Calculated properties

At the DFT-r2SCAN level, RhPt6Au (space group C2/m) shows a magnetization M of 0.43 μ_B/atom. At the DFT-r2SCAN level, orthorhombic AcCoC2 (actinium cobalt carbide) (space group Amm2) shows a magnetization M of 0.00 μ_B/atom. At the r²SCANh level, Cu16NbP15N32 (space group I-4) shows a magnetization M of 0.00 μ_B/atom. According to DFT-r2SCAN, MgZn4O5 (space group I4/m) has a magnetization M of 0.00 μ_B/atom. At the DFT-r2SCAN level, La2Ce3YN6 (space group C2/m) shows a magnetization M of 0.00 μ_B/atom. At the DFT-r2SCAN level, hcp elemental gadolinium shows a magnetization M of 7.93 μ_B/atom. Measurements on it find a saturation moment per atom of 7.56 μB (extrapolated to 0 K). According to r²SCAN+rVV10, monoclinic NaGeSiN3 (space group P21) has a magnetization M of 0.00 μ_B/atom. According to PBEsol0, rhombohedral CdMoF6 (cadmium molybdenum fluoride) (space group R-3) (-1.6% isotropic strain within the (0001) plane) has a magnetization M of 0.25 μ_B/atom. According to r²SCAN+rVV10, monoclinic Ca3FeCu2O6 (calcium iron copper oxide) (space group C2/m) has a magnetization M of 0.29 μ_B/atom. According to r²SCAN+rVV10, monoclinic EuSn5I12 (europium tin iodide) (space group C2/m) has a magnetization M of 0.39 μ_B/atom. According to DFT-HSE06, PbZn3Ni36O40 (space group P-1) (remark: the magnetic order is undecided) has a magnetization M of 0.10 μ_B/atom. According to DFT-r2SCAN, orthorhombic ZnTa2O5 (zinc tantalum oxide) (space group Cmmm) has a magnetization M of 0.00 μ_B/atom. According to DFT-r2SCAN, monoclinic Sc-Zn-Ga compound Sc6ZnGa3 (space group P21/m) has a magnetization M of 0.00 μ_B/atom. According to DFT-r2SCAN, Sc3HfZn8 (space group P3m1) has a magnetization M of 0.18 μ_B/atom. According to r²SCAN+rVV10, trigonal Ca2GdO3 (calcium gadolinium oxide) (space group P-3m1) has a magnetization M of 0.00 μ_B/atom. According to DFT-HSE06, PbSb2O6-type strontium metaantimonate (space group P-31m) has a magnetization M of 0.00 μ_B/atom. At the r²SCAN+rVV10 level, monoclinic BiAc2LaO4Te2 (space group Cm) shows a magnetization M of 0.00 μ_B/atom. At the WC level, tetragonal Mg-Sc-Co compound MgSc2Co(110) (space group P4/mmm) (6.6 Å thick layer) shows a magnetization M of 0.00 μ_B/atom. According to r²SCAN+U, monoclinic Na2MgMnO4 (sodium magnesium manganese oxide) (space group P2/c) has a magnetization M of 0.00 μ_B/atom. According to r²SCAN+rVV10, monoclinic tin(II) tungstate (space group C2/c) has a magnetization M of 0.00 μ_B/atom. According to r²SCAN+U+rVV10, rhombohedral NiSnF6·6H2O (space group R-3) has a magnetization M of 0.08 μ_B/atom. At the r²SCAN+U level, orthorhombic Ca2VO4 (calcium vanadium oxide) (space group Pbam) shows a magnetization M of 0.14 μ_B/atom. At the r²SCAN+rVV10 level, rhombohedral Rb3Ce3InS8 (rubidium cerium indium sulfide) (space group R-3m) shows a magnetization M of 0.04 μ_B/atom. According to DFT-r2SCAN, cubic K2NpSnO6 (potassium neptunium tin oxide) (space group Fm-3m) has a magnetization M of 0.00 μ_B/atom.